monoclinic ordered Sn₀.₅Ge₀.₅Se₀.₁₂₅S₀.₈₇₅ (space group P2₁), (012) surface; r2SCAN+rVV10; surface energy 0.37 J/m²
BaSnAs2 (space group I4/mcm), (110) surface; r2SCAN+rVV10; surface energy 0.62 J/m²
Hf10NiSnSb4 (space group I422), (100) surface, no spin; r2SCAN; surface energy 1.47 J/m²
cubic TiVZn₆ (space group Fm-3m), (110) surface; r2SCAN; surface energy 1.63 J/m²
Sr2HgAsSb (space group Cmc21), (110) surface, 8.8 Å film; SCAN (remark: doubtful: it includes the strain energy of another functional's geometry); surface energy 0.70 J/m²
SrPd2Bi2 (space group P21/m), (11-2) surface; r2SCAN+rVV10; surface energy 0.84 J/m²
Ga3AlN4 (space group Pm), (013) surface; r2SCAN+rVV10; surface energy 2.31 J/m²
orthorhombic ordered Ta₀.₅Nb₀.₅ (space group Cmmm), (110) surface; r2SCAN; surface energy 2.56 J/m²
orthorhombic NdCuGe₂ (space group Cmcm), (001) surface, NdCuGe₂-terminated, with NdCuGe₂ beneath; r2SCAN; surface energy 0.94 J/m²
rhombohedral ordered GeS₀.₄Se₀.₄Te₀.₂ (space group R3m), (11-20) surface, 3.9 Å film; HSE12+SOC (remark: doubtful: it includes the strain energy of another functional's geometry); surface energy 0.12 J/m²
Mo4N3 (space group P63/mmc), (10-10) surface; r2SCAN; surface energy 2.44 J/m²
trigonal WNiP₈ (space group P-31c), (0001) surface, no spin; r2SCAN; surface energy 1.03 J/m²
trigonal Fe₇Co₂ (space group P-3m1), (01-12) surface; r2SCAN; surface energy 2.70 J/m²
rhombohedral Ca₂Pt₃O₈ (space group R-3m), (20-25) surface, Ca-terminated, with O beneath; r2SCAN; surface energy 1.49 J/m²
orthorhombic ScHfB₃ (space group Cmcm), (001) surface; r2SCAN; surface energy 3.07 J/m²
CsCl-type nickel monosilicide, (221) surface, no spin; r2SCAN; surface energy 0.53 J/m²